Task: estimate the DFT (PBEsol) result for TiZrSi2O8 in Immm, #71.
Answer: lowest optical phonon at the zone centre (negative if imaginary) 36.71 cm⁻¹, mean linear thermal expansion coefficient at 300 K 4.804 10⁻⁶/K, mean Grüneisen parameter at 300 K 1.207, heat capacity at constant pressure at 300 K 207.6 J/(mol K) and entropy at 298.15 K 165.4 J/(mol K)

Task: estimate the DFT (r2SCAN) result for VFeSi in Amm2.
Answer: energy above hull 16 meV/atom, cohesive energy 5.09 eV/atom, states at Fermi level 0.66 per eV per atom, unenhanced Sommerfeld coefficient 4.65 mJ/(mol K²) and density 6.10 g/cm³

Q: What does DFT (r2SCAN) give for amorphous Ca70La30 (at.%) (remark: a learned potential made the glass; some cells are partly ordered)?
A: The states at Fermi level is 1.3 per eV per atom and the bare Sommerfeld coefficient is 3.6 ×10⁻⁴ k_B/K per atom.

Q: What does r²SCAN+rVV10 give for Nb2O5 in P21/m, #11?
A: The isochoric heat capacity (50 K) is 16.8 J/(mol K), the isochoric heat capacity (100 K) is 52.5 J/(mol K), the isochoric heat capacity (200 K) is 102.9 J/(mol K), the isochoric heat capacity (298 K) is 128.8 J/(mol K), the isochoric heat capacity (600 K) is 158.9 J/(mol K) and the isochoric heat capacity (1000 K) is 168.7 J/(mol K).
In experiments on Nb2O5 (high-temperature form, P2/m), the heat capacity is 31.57 cal/(mol K) (298 K).

Q: What does DFT (r2SCAN) give for ZnIr2Rh5 in I4/mmm, #139?
A: The energy above hull is 46 meV/atom, the cohesive energy is 5.45 eV/atom, the states at Fermi level is 1.07 per eV per atom, the unenhanced Sommerfeld coefficient is 20.16 mJ/(mol K²), the density is 14.46 g/cm³ and the formation energy with spin-orbit coupling is -0.090 eV/atom.

Q: What does r²SCAN, quasi-harmonic to first order, at constant pressure, with the electrons' part, if any give for Pt5Fe in Cmmm, #65?
A: The heat capacity at constant pressure at 300 K by r2SCAN is 150.6 J/(mol K).

Q: What does DFT (r2SCAN) give for CuNi3Y4 in Pmm2, #25?
A: The energy above hull is 3 meV/atom, the cohesive energy is 4.63 eV/atom, the states at Fermi level is 0.71 per eV per atom, the unenhanced Sommerfeld coefficient is 13.44 mJ/(mol K²) and the density is 6.06 g/cm³.

Task: estimate the r²SCAN+rVV10 result for Bi3Nd5 in P63/mcm, #193 (remark: 4f levels left out).
Answer: energy above hull 0.0 meV/atom, states at Fermi level 0.81 per eV per atom, unenhanced Sommerfeld coefficient 15.28 mJ/(mol K²), density 8.86 g/cm³ and formation energy with spin-orbit coupling -0.945 eV/atom

Q: What does DFT (r2SCAN) give for RhNi3Fe in P1, #1?
A: The energy above hull is 50 meV/atom, the cohesive energy is 4.87 eV/atom, the states at Fermi level is 0.82 per eV per atom, the unenhanced Sommerfeld coefficient is 9.65 mJ/(mol K²) and the density is 9.57 g/cm³.

Q: What does DFT (r2SCAN) give for Au6Ag5 in C2/m, #12?
A: The energy above hull is 62 meV/atom, the cohesive energy is 3.18 eV/atom, the states at Fermi level is 0.26 per eV per atom, the unenhanced Sommerfeld coefficient is 6.8 mJ/(mol K²), the density is 14.4 g/cm³ and the formation energy with spin-orbit coupling is -0.007 eV/atom.

Q: What does DFT (r2SCAN) give for Cu2Au4Zn3 in C2/m?
A: The energy above hull is 18 meV/atom, the cohesive energy is 3.03 eV/atom, the states at Fermi level is 0.26 per eV per atom, the unenhanced Sommerfeld coefficient is 5.49 mJ/(mol K²), the density is 13.66 g/cm³ and the formation energy with spin-orbit coupling is -0.164 eV/atom.

Q: What does DFT (r2SCAN) give for crystalline Pd5Ga2?
A: The volume change on forming from the elements is -9.16 %, the heat of formation is -391.02 kJ/mol, the energy above competing phases is 0.49 kJ/mol, the Young's modulus is 154.500 GPa, the bulk modulus is 168.2 GPa and the shear modulus is 57.4 GPa.

Task: estimate the PBEsol+DMFT result for Pd2V in Cmcm, #63 (on the lattice of VCu2).
Answer: electronic heat capacity coefficient γ 8.004 mJ/(mol K²)

Task: estimate the PET-OMAD-S (machine-learned potential) result for zircon-type VYO4.
Answer: lowest optical phonon at the zone centre (negative if imaginary) 102.3 cm⁻¹, mean linear thermal expansion coefficient at 300 K 4.066 10⁻⁶/K, mean Grüneisen parameter at 300 K 0.679, heat capacity at constant pressure at 300 K 112.20 J/(mol K) and entropy at 298.15 K 116.16 J/(mol K)
When it is measured, the linear thermal expansion coefficient is 7.3 10⁻⁶/K and the heat capacity is 115 J/(mol K) (zircon, 298 K).

Q: What does harmonic phonons (r²SCAN+U, with PBEsol+U's Born charges) give for SrMgMnP2O8 in P-1, #2?
A: The vibrational entropy at 298 K by r2SCAN+U is 238 J/(mol K), the harmonic heat capacity at 298 K by r2SCAN+U is 221 J/(mol K), the lowest phonon among the waves that double the cell (negative if imaginary) by r2SCAN+U is 18 cm⁻¹, the ratio of the lowest phonon gap's upper edge to its lower (1 if there is no gap) by r2SCAN+U is 1.04, the highest phonon at Γ without the LO shift by r2SCAN+U is 1148 cm⁻¹ and the most imaginary phonon (negative, or 0 if there is none) by r2SCAN+U is 0 cm⁻¹.

Q: What does DFT (r2SCAN) give for La2C2S in C2/c, #15?
A: The energy above hull is 35 meV/atom, the cohesive energy is 6.41 eV/atom, the states at Fermi level is 0.30 per eV per atom, the unenhanced Sommerfeld coefficient is 3.55 mJ/(mol K²) and the density is 5.33 g/cm³.

Task: estimate the PBEsol+DMFT result for Pd2SmLiP2 in P-3m1, #164.
Answer: electronic heat capacity coefficient γ 6.564 mJ/(mol K²)

Q: What does PBEsol+DMFT give for Fe3RhTa4 in P4/mmm, #123?
A: The electronic heat capacity coefficient γ is 66.528 mJ/(mol K²).

Task: estimate the PBEsol+DMFT result for Ti2CoS4 in C2/m, #12 (at 4 GPa).
Answer: electronic heat capacity coefficient γ 20.048 mJ/(mol K²)

Q: What does DFT (r2SCAN) give for BaScB2O6 in R-3, #148?
A: The energy above hull is 78 meV/atom, the cohesive energy is 6.47 eV/atom, the states at Fermi level is 0.35 per eV per atom, the unenhanced Sommerfeld coefficient is 8.3 mJ/(mol K²) and the density is 3.80 g/cm³.

Task: estimate the DFT (r2SCAN) result for SrGaF5 in C2/c.
Answer: vibrational entropy (50 K) 20.3 J/(mol K), vibrational entropy (100 K) 58.8 J/(mol K), vibrational entropy (200 K) 130.9 J/(mol K), vibrational entropy (298 K) 186.9 J/(mol K), vibrational entropy (600 K) 298.2 J/(mol K) and vibrational entropy (1000 K) 385.0 J/(mol K)

Task: estimate the DFT (r2SCAN) result for Zn5Rh6W in Cmmm, #65.
Answer: energy above hull 0.0 meV/atom, cohesive energy 4.45 eV/atom, states at Fermi level 0.36 per eV per atom, unenhanced Sommerfeld coefficient 10.2 mJ/(mol K²), density 11.49 g/cm³ and formation energy with spin-orbit coupling -0.449 eV/atom

Task: estimate the DFT (r2SCAN) result for InPdY2 in P4/mmm, #123.
Answer: energy above hull 40 meV/atom, cohesive energy 4.44 eV/atom, states at Fermi level 0.49 per eV per atom, unenhanced Sommerfeld coefficient 4.60 mJ/(mol K²) and density 6.89 g/cm³

Task: estimate the DFT (r2SCAN) result for CoMn3Ti4 in Pmmm, #47.
Answer: energy above hull 16 meV/atom, cohesive energy 4.33 eV/atom, states at Fermi level 0.79 per eV per atom, unenhanced Sommerfeld coefficient 14.88 mJ/(mol K²) and density 6.28 g/cm³